Ba-In-Ga-Bi compound Ba2In4Ga3Bi (space group P-4m2) by r2SCAN meta-GGA → energy above hull 80 meV/atom, cohesive energy 2.89 eV/atom, states at Fermi level 0.32 per eV per atom, unenhanced Sommerfeld coefficient 7.5 mJ/(mol K²), density 6.70 g/cm³, formation energy with spin-orbit coupling -0.437 eV/atom
Cd2LaRh (space group Cmcm) by PBEsol+DMFT → electronic heat capacity coefficient γ 5.792 mJ/(mol K²)
amorphous C76H13Si11 at 2.675 g/cm³ by r2SCAN+rVV10 (remark: a learned potential made the glass) → vibrational entropy at 300 K 0.710 k_B per atom, zero-point energy 172 meV/atom
La-Cu-In compound La8CuIn2 (space group C2/m) by r2SCAN meta-GGA → energy above hull 20 meV/atom, cohesive energy 3.95 eV/atom, states at Fermi level 0.79 per eV per atom, unenhanced Sommerfeld coefficient 20.5 mJ/(mol K²), density 6.66 g/cm³
Pd-Cd-Tl compound Pd5Cd2Tl (space group I4/mmm) by r2SCAN, harmonic → ratio of the lowest phonon gap's upper edge to its lower (1 if there is no gap) by r2SCAN 1, zero-point energy by r2SCAN 21.7 meV per atom, vibrational entropy at 298 K by r2SCAN 330.4 J/(mol K)
silver copper vanadium oxide AgCuV2O4 (space group P-6m2) by PBEsol+DMFT → electronic heat capacity coefficient γ 25.208 mJ/(mol K²)
wurtzite-derived Zn2PN3 by r2SCAN meta-GGA → isochoric heat capacity (50 K) 12.6 J/(mol K), isochoric heat capacity (100 K) 37.8 J/(mol K), isochoric heat capacity (200 K) 74.4 J/(mol K), isochoric heat capacity (298 K) 99.0 J/(mol K), isochoric heat capacity (600 K) 131.4 J/(mol K), isochoric heat capacity (1000 K) 142.2 J/(mol K)
hafnium vanadium germanide HfVGe (space group P4/nmm) by r2SCAN meta-GGA → vibrational entropy (50 K) 6.3 J/(mol K), vibrational entropy (100 K) 25.8 J/(mol K), vibrational entropy (200 K) 63.0 J/(mol K), vibrational entropy (298 K) 89.4 J/(mol K), vibrational entropy (600 K) 139.5 J/(mol K), vibrational entropy (1000 K) 177.3 J/(mol K)
molybdenum manganese silicide Mo2Mn3Si (space group P63/mmc) by r2SCAN meta-GGA → energy above hull 54 meV/atom, cohesive energy 4.42 eV/atom, states at Fermi level 0.75 per eV per atom, unenhanced Sommerfeld coefficient 10.62 mJ/(mol K²), density 8.22 g/cm³
Cu2NiO3 (space group I4/mmm) by r2SCAN, harmonic → ratio of the lowest phonon gap's upper edge to its lower (1 if there is no gap) by r2SCAN 1, zero-point energy by r2SCAN 51.4 meV per atom, vibrational entropy at 298 K by r2SCAN 139.2 J/(mol K), harmonic heat capacity per volume at 298 K by r2SCAN 3.685 MJ/(m³·K)
NbVNiIr (space group Pmmm) by r2SCAN meta-GGA → energy above hull 98 meV/atom, cohesive energy 6.11 eV/atom, states at Fermi level 0.68 per eV per atom, unenhanced Sommerfeld coefficient 6.40 mJ/(mol K²), density 11.8 g/cm³, formation energy with spin-orbit coupling -0.391 eV/atom
NbHfCN (space group I-4m2) by PBEsol+DMFT → electronic heat capacity coefficient γ 2.736 mJ/(mol K²)
Ba-Pt-Ag compound BaPtAg (space group P-6m2) by r2SCAN meta-GGA → energy above hull 92 meV/atom, cohesive energy 4.04 eV/atom, states at Fermi level 0.32 per eV per atom, unenhanced Sommerfeld coefficient 2.28 mJ/(mol K²), density 8.92 g/cm³, formation energy with spin-orbit coupling -0.473 eV/atom
amorphous As29Te71 by r2SCAN+rVV10 (remark: a learned potential made the glass) → vibrational entropy at 300 K 5.86 k_B per atom, zero-point energy 19.1 meV/atom
gallium orthotantalate (GaTaO4) (space group Cmmm) by r2SCAN meta-GGA → isochoric heat capacity (50 K) 15.0 J/(mol K), isochoric heat capacity (100 K) 42.0 J/(mol K), isochoric heat capacity (200 K) 87.0 J/(mol K), isochoric heat capacity (298 K) 111.6 J/(mol K), isochoric heat capacity (600 K) 137.4 J/(mol K), isochoric heat capacity (1000 K) 145.2 J/(mol K)
selenium(IV) oxide (SeO2) (space group P212121) by r2SCAN+rVV10 → isochoric heat capacity (50 K) 13.8 J/(mol K), isochoric heat capacity (100 K) 28.5 J/(mol K), isochoric heat capacity (200 K) 46.8 J/(mol K), isochoric heat capacity (298 K) 56.7 J/(mol K), isochoric heat capacity (600 K) 68.7 J/(mol K), isochoric heat capacity (1000 K) 72.3 J/(mol K); vs experiment: SeO2 (P42/mbc): heat capacity = 13.937 cal/(mol K) (298 K)
titanium tungsten nitride TiWN2 (space group I41/amd) by PBEsol+DMFT → electronic heat capacity coefficient γ 5.164 mJ/(mol K²)
Tm4Os7Ge6 (space group Im-3m) by r2SCAN meta-GGA → energy above hull 8 meV/atom, states at Fermi level 0.87 per eV per atom, unenhanced Sommerfeld coefficient 35.0 mJ/(mol K²), density 14.34 g/cm³, net moment without 4f moments 0.97 μB per formula unit, formation energy with spin-orbit coupling -0.522 eV/atom
Ruddlesden-Popper SrLa2Al2O7 by r2SCAN meta-GGA → vibrational entropy (50 K) 12 J/(mol K), vibrational entropy (100 K) 54 J/(mol K), vibrational entropy (200 K) 151 J/(mol K), vibrational entropy (298 K) 235 J/(mol K), vibrational entropy (600 K) 416 J/(mol K), vibrational entropy (1000 K) 562 J/(mol K)
Sc-Mg compound Sc3Mg13 (space group Amm2) by r2SCAN meta-GGA → energy above hull 10 meV/atom, cohesive energy 2.16 eV/atom, states at Fermi level 0.66 per eV per atom, unenhanced Sommerfeld coefficient 25.0 mJ/(mol K²), density 2.05 g/cm³
Zr4Co2Ga5 (space group P2/m) by r2SCAN meta-GGA → energy above hull 109 meV/atom, cohesive energy 4.72 eV/atom, states at Fermi level 0.45 per eV per atom, unenhanced Sommerfeld coefficient 11.6 mJ/(mol K²), density 7.27 g/cm³
ordered Sr0.25Ca0.75Se (space group Cmmm) by r2SCAN+rVV10 → vibrational entropy (50 K) 6.8 J/(mol K), vibrational entropy (100 K) 24.8 J/(mol K), vibrational entropy (200 K) 53.2 J/(mol K), vibrational entropy (298 K) 71.8 J/(mol K), vibrational entropy (600 K) 105.8 J/(mol K), vibrational entropy (1000 K) 131.2 J/(mol K)
silver manganese selenide AgMnSe2 (space group R3m) by r2SCAN meta-GGA → isochoric heat capacity (50 K) 46.0 J/(mol K), isochoric heat capacity (100 K) 75.6 J/(mol K), isochoric heat capacity (200 K) 92.0 J/(mol K), isochoric heat capacity (298 K) 96.4 J/(mol K), isochoric heat capacity (600 K) 98.8 J/(mol K), isochoric heat capacity (1000 K) 99.6 J/(mol K)
Ca-Pd-Au compound Ca3Pd8Au (space group R3m) by r2SCAN meta-GGA → energy above hull 20 meV/atom, cohesive energy 4.12 eV/atom, states at Fermi level 0.59 per eV per atom, unenhanced Sommerfeld coefficient 16.8 mJ/(mol K²), density 8.90 g/cm³, formation energy with spin-orbit coupling -0.571 eV/atom